Simulation summary

Fe2MnV (P4/mmm, no. 123) / DFT (r2SCAN) / field gradient Vzz (V): 2.30 ×10²¹ V/m² / field gradient's asymmetry (V): 0.00 / quadrupole coupling size (V): 2.90 MHz / highest NQR line (V): 0.621 MHz / field gradient Vzz (Mn): -1.25 ×10²¹ V/m² / field gradient's asymmetry (Mn): 0.00
film of cubic ZnSe(110) on tetragonal AgAlS2(101) / r2SCAN+rVV10 with HSE06 band edges / valence offset (film less substrate): 0.396 eV / conduction offset (film less substrate): -0.455 eV
Zn9Pd2Sc (R-3m, no. 166) / DFT (r2SCAN) / states at the Fermi level per eV per atom of its element (Sc 3d): 0.70 / states at the Fermi level per eV per atom of its element (Pd 4d): 0.22 / states at the Fermi level per eV per atom of its element (Zn 3d): 0.006
YLuNb2O8 (P-1), 2 + 2 superlattice / MGGAC / computed band gap: 4.3 eV
Pd3MgCa2Ge4 (P-4m2, no. 115) / DFT (r2SCAN) / colour CIELAB (L*): 83 / colour CIELAB (a*): -3 / colour CIELAB (b*): 29 / colour CIELAB (C*): 29
CdCoNiPb (F-43m) / DFT-PBEsol (remark: without LO-TO splitting) / highest zone-center phonon frequency: 174 cm⁻¹
K2WO4 (I-42m) / MACE-MPA-0 (machine-learned potential) / lowest optical phonon at the zone centre (negative if imaginary): 74.26 cm⁻¹
TaVS4 (P-1, no. 2) / r2SCAN+SOC (remark: doubtful: the average over energy may be far from the value at the Fermi level itself, and can even change the other way) / density of states within about 0.4 eV of the Fermi level: 0.581 states/eV per atom
TmEr3K4Te8 (R-3m, no. 166) / r2SCAN+rVV10 / distance to the next valence band: 0.00 eV
β-Ga2O3, indium–tin defect pair (In_{Ga}–Sn_{Ga}) / hybrid DFT (HSE06) (remark: shallow levels aren't counted) / only stable charge: 1 e
FrRb3Te2 (P-4m2) / hybrid DFT (HSE06) / volume: 55 Å³ per atom
I-43m Li3NbO4(100) on Pm-3m SrTiO3(100) / r2SCAN+rVV10 with HSE06 band edges / valence offset (film less substrate): -0.756 eV / conduction offset (film less substrate): 1.39 eV
Fe2Ca2Si2C (C2/m, no. 12) / DFT (r2SCAN) / field gradient Vzz (Ca): 0.23 ×10²¹ V/m² / field gradient's asymmetry (Ca): 0.80 / quadrupole coupling size (Ca): 0.228 MHz / highest NQR line (Ca): 0.045 MHz / field gradient Vzz (Fe): -1.17 ×10²¹ V/m² / field gradient's asymmetry (Fe): 0.88
V2WMo (F-43m) / PBEsol+DMFT at 600 K with a fixed double counting / magnetic ions' share of the states at the poorer edge of the gap by DMFT, taken as 0 if there is no gap or a wide band sets it: 0.00 %
Ac2MgHfS6 (P21/c), (11-2) surface / r2SCAN+rVV10 / surface ionization energy: 6.0 eV
ordered AlP0.6Sb0.4 (R3m, no. 160), biaxial ε_∥ = -3%, (10-10) plane / DFT (r2SCAN) / strain normal to the (10-10) plane: 2.049 %
ordered In0.75Al0.25P0.75Sb0.25 (Cm, no. 8) / DFT-PBEsol (remark: without LO-TO splitting) / highest zone-center phonon frequency: 397 cm⁻¹
NiC4N6 (P42/mnm, no. 136) / r2SCAN and HSE06 / strongest infrared line: 2274 cm-1 / strongest infrared line's intensity: 4291 km/mol / total infrared intensity: 6137 km/mol / highest polar longitudinal frequency: 2353 cm-1
Ti3P (P42/n, no. 86) / DFT (r2SCAN) / field gradient Vzz (P): -0.97 ×10²¹ V/m² / field gradient's asymmetry (P): 0.71
cubic ZnS(110) deposited on cubic SiGe(110) / r2SCAN+rVV10 / work of separation: 1.87 J/m² / shortest distance across: 2.25 Å / interface dipole: -0.390 eV
MgCN2 (P63/mmc, no. 194), hole carriers / HSE06 + SOC / highest power factor over relaxation time (300 K): 14 ×10¹⁰ W/(m K² s) / highest power factor over relaxation time (600 K): 39 ×10¹⁰ W/(m K² s) / highest power factor over relaxation time (900 K): 62 ×10¹⁰ W/(m K² s)
H2HgNCl (Pmma), +1% uniaxial strain along [010] / HSE06+D3 / longest distance from Hg to its first shell of neighbours: 2.085 Å
RbGaTe2 (I4/mcm) / BEEF-vdW / formation energy: -0.7 eV per atom
MnGe3O8 (Immm) / hybrid DFT (HSE06) / computed least direct gap: 2.50 eV / computed band gap with spin-orbit coupling: 2.50 eV
In7Si (P21/m, no. 11) / DFT (r2SCAN) / net magnetic moment: 0.0 μB per atom
Co5Si3(211) surface (I4/mcm, no. 140) / DFT (r2SCAN) / surface energy: 1.9 J/m²
R-3m RbLaS2(10-14) on F-43m TiNiSn(110) / r2SCAN+rVV10 / work of separation: 1.16 J/m² / shortest distance across: 2.38 Å / interface dipole: -1.86 eV
tetragonal TiAl3(112) deposited on orthorhombic Ca2Ga2O5(010) / r2SCAN+rVV10 / shortest distance across: 1.85 Å / interface dipole: 0.681 eV
Zn4Pt3 (R-3m, no. 166) / DFT-PBEsol / elastic constant C33: 219.4 GPa / elastic constant C44: 20.76 GPa / Poisson's ratio (Hill average): 0.397 / longitudinal speed of sound in a polycrystal: 3.946 km/s / transverse speed of sound in a polycrystal: 1.631 km/s / elastic Debye temperature: 222.2 K
zircon-type LuVO4 (I41/amd) / DFT (r2SCAN) / hole mass (in the ab plane): 5.0 m_e / hole mass (along c): 8.0 m_e
Y8CO4N3 (R-3m, no. 166) / DFT (r2SCAN) / permittivity at 633 nm (ε1): -1.4 / permittivity at 633 nm (ε2): 0.89
RhCs2OCl5 (Cmcm, no. 63) / r2SCAN+rVV10 / electrons per atom (filled shells, Cl 3p): 5.5 / band centre from the valence band top (filled shells, Cl 3p): -1.40 eV